Computed values

HgMg2S3 in Fdd2 by a learned potential, harmonic, on a structure that the potential relaxed and DFT didn't → MLIP ratio of the top to the bottom of the first phonon gap (1 if gapless) 1.07, ZPE (MLIP) 41.3 meV atom⁻¹, vibrational entropy at 298 K by a learned potential 183.0 J/(mol K)
GaCo2Mg2 in P4/mbm by r²SCAN → distance to the convex hull 77 meV atom⁻¹, crystal binding energy relative to isolated atoms 3.21 eV per atom, electronic density of states at the Fermi level N(E_F) 0.04 per eV per atom, unrenormalized Sommerfeld coefficient γ_0 0.50 mJ/(mol K²), D_calc 5.19 g cm⁻³
CoAgInBi in Pmn21 by PBEsol+DMFT → electronic specific-heat coefficient γ 7.672 mJ/(mol K²)
cubic perovskite CrSrO3 by r2SCAN, quasi-harmonic to first order, at constant pressure, with the electrons' part, if any → constant-pressure heat capacity C_p at 300 K computed with the r2SCAN functional 105.0 J/(mol K)
orthorhombic CoSe2 by r²SCAN → distance to the convex hull 0.0 meV atom⁻¹, crystal binding energy relative to isolated atoms 3.60 eV per atom, electronic density of states at the Fermi level N(E_F) 0.29 per eV per atom, unrenormalized Sommerfeld coefficient γ_0 2.04 mJ/(mol K²), D_calc 6.90 g cm⁻³ [experiment: density = 7.23 g/cm³ (hastite (marcasite type)); CoSe2 (phase not stated): Sommerfeld coefficient = 11.01 mJ/(mol K²) (polycrystal)]
Zn3Mn2V4C3 in C2/c by r²SCAN → distance to the convex hull 120 meV atom⁻¹, crystal binding energy relative to isolated atoms 4.68 eV per atom, electronic density of states at the Fermi level N(E_F) 0.52 per eV per atom, unrenormalized Sommerfeld coefficient γ_0 14.8 mJ/(mol K²), D_calc 6.45 g cm⁻³
Pt5Ti4Sc in P4/mmm by r²SCAN → distance to the convex hull 64 meV atom⁻¹, crystal binding energy relative to isolated atoms 6.12 eV per atom, electronic density of states at the Fermi level N(E_F) 0.62 per eV per atom, unrenormalized Sommerfeld coefficient γ_0 14.5 mJ/(mol K²), D_calc 12.79 g cm⁻³, E_form (SOC) -0.997 eV per atom
In2SrGe in P2_1/m by r²SCAN → distance to the convex hull 107 meV atom⁻¹, crystal binding energy relative to isolated atoms 3.00 eV per atom, electronic density of states at the Fermi level N(E_F) 0.27 per eV per atom, unrenormalized Sommerfeld coefficient γ_0 2.52 mJ/(mol K²), D_calc 5.73 g cm⁻³
L12 AlZr3 by r²SCAN → distance to the convex hull 0.0 meV atom⁻¹, crystal binding energy relative to isolated atoms 5.47 eV per atom, electronic density of states at the Fermi level N(E_F) 0.68 per eV per atom, unrenormalized Sommerfeld coefficient γ_0 6.44 mJ/(mol K²), D_calc 5.95 g cm⁻³ [experiment: density = 5.971 g/cm³ (X-ray density)]
Pd4Nb5P4 in I4/m by r2SCAN, quasi-harmonic to first order, at constant pressure, with the electrons' part, if any → constant-pressure heat capacity C_p at 300 K computed with the r2SCAN functional 303 J/(mol K)
amorphous AlScLaOx (Al:Sc:La = 80:12:8) by r2SCAN+rVV10 (remark: a learned potential made the glass) → vibrational entropy at 300 K 1.78 k_B per atom, zero point energy E_ZP 85.5 meV atom⁻¹
Ga3Pt4Sr2As in P-4m2 by r²SCAN → distance to the convex hull 57 meV atom⁻¹, crystal binding energy relative to isolated atoms 4.69 eV per atom, electronic density of states at the Fermi level N(E_F) 0.36 per eV per atom, unrenormalized Sommerfeld coefficient γ_0 8.6 mJ/(mol K²), D_calc 10.39 g cm⁻³, E_form (SOC) -0.890 eV per atom
Zr2ZnN in Cmcm by r2SCAN, harmonic → band-edge frequency ratio f_upper/f_lower of the first phononic bandgap calculated with r2SCAN (1 if no gap exists) 1.54, phonon zero-point energy computed with the r2SCAN functional 45.7 meV atom⁻¹, phonon entropy at 298 K calculated with r2SCAN 108.4 J/(mol K)
Ca2PI in R-3m by r2SCAN+rVV10 → S_vib at 50 K 18.0 J/(mol K), S_vib at 100 K 52.0 J/(mol K), S_vib at 200 K 105.6 J/(mol K), S_vib at 298 K 142.0 J/(mol K), S_vib at 600 K 209.6 J/(mol K), S_vib at 1000 K 260.0 J/(mol K)
TiZr3O in Pm-3m by PBEsol+DMFT → electronic specific-heat coefficient γ 11.155 mJ/(mol K²)
Cr6CN3 in R3 by r²SCAN → distance to the convex hull 189 meV atom⁻¹, crystal binding energy relative to isolated atoms 4.62 eV per atom, electronic density of states at the Fermi level N(E_F) 0.42 per eV per atom, unrenormalized Sommerfeld coefficient γ_0 9.9 mJ/(mol K²), D_calc 6.27 g cm⁻³